First-principles data

Task: estimate the r²SCAN+rVV10 result for Cs2HgSnS4 in Fddd.
Answer: conventional cell volume 2129 Å³ and number of atoms in the cell 64

Task: estimate the PBEsol result for Mo6NiS8 in R-3.
Answer: conventional cell volume (hexagonal axes) 764.3 Å³, number of atoms in the cell 45 and volume per atom 16.98 Å³

Q: What does Stillinger-Weber (force field) give for CdHgZnTe3 in P3m1?
A: The volume of the unit cell is 191.1 Å³ and the number of formula units Z is 1.

Task: estimate the PBEsol result for HfVO4 in I-4m2.
Answer: conventional cell volume 146.7 Å³ and number of formula units Z 2

Q: What does r2SCAN give for ScZrGe2As2 in P4mm?
A: The volume of the conventional unit cell is 114.6 Å³ and the number of formula units Z is 1.

Task: estimate the PBEsol result for Li2AgSn in F-43m.
Answer: volume of the unit cell 272.3 Å³ and number of atoms in the cell 16

Task: estimate the r2SCAN result for PrPdGa2 in Cmcm.
Answer: cell volume 315.7 Å³ and number of formula units Z 4

Task: estimate the SevenNet-0 (machine-learned potential) result for AgCuSi in P-6m2 (remark: doubtful: it relaxed to a cell whose proportions differ from the given one's by over 8%).
Answer: cell volume V (Z = 1) 46.14 Å³

Q: What does r2SCAN give for W2CoBeSi2 in Ama2?
A: The unit-cell volume (24 atoms) is 280.8 Å³.

Q: What does r2SCAN give for zinc-blende InSb in F-43m?
A: The unit cell volume is 282.1 Å³ and the number of formula units Z is 4.

Q: What does r2SCAN give for Cu2HgSnS4 in Fmm2?
A: The unit cell volume (Z = 4) is 683.0 Å³.

Q: What does PBE give for bcc In?
A: The unit cell volume is 55.91 Å³ and the number of atoms in the cell is 2.

Task: estimate the r2SCAN result for KLiTiO3 in C2/c.
Answer: volume of the unit cell 300.2 Å³, number of formula units Z 4 and volume per atom 12.51 Å³

Task: estimate the SevenNet-l3i5 (machine-learned potential) result for KNdTe2 in R-3m.
Answer: unit cell volume (hexagonal axes) 458.5 Å³ and number of atoms in the cell 12

Q: What does r2SCAN give for MgNiAgIn in F-43m?
A: The unit-cell volume is 264.0 Å³ and the number of formula units Z is 4.

Task: estimate the r2SCAN result for Cu5Ni2O7 in C2/m.
Answer: conventional cell volume (28 atoms) 275.2 Å³ and volume per atom 9.830 Å³

Task: estimate the LDA result for Sr2SnNbO6 in P4/mmm.
Answer: unit cell volume (10 atoms) 129.9 Å³

Task: estimate the PBE+U result for Eu3Y7RhCd3 in P63/mmc.
Answer: unit cell volume 843.1 Å³ and number of formula units Z 2

Task: estimate the optB88-vdW result for Cu2ZnSiSe4 in I-4.
Answer: unit cell volume (16 atoms) 354.2 Å³ and volume per atom 22.14 Å³

Q: What does r²SCAN+U give for Na2PuO3 in C2/c?
A: The unit cell volume (48 atoms) is 673.0 Å³ and the volume per atom is 14.02 Å³.

Q: What does r2SCAN give for ScAlN2 in Pna21?
A: The volume of the unit cell is 194.1 Å³ and the number of formula units Z is 4.

Q: What does r2SCAN give for Pt3Cu4Au2 in C2/m?
A: The unit cell volume (Z = 2) is 255.2 Å³.

Task: estimate the LDA result for PtNiSiGe in P21.
Answer: cell volume (Z = 4) 220.8 Å³ and volume per atom 13.80 Å³

Task: estimate the PBEsol result for ScRbO2 in P63/mmc.
Answer: unit cell volume 130.4 Å³ and number of atoms in the cell 8